Simulation summary

Compound	Symmetry	System	Method	Minimum Sb–Sb separation [Å]
Ge7SbSSe6Te	No. 1	far configuration	r²SCAN+rVV10	5.236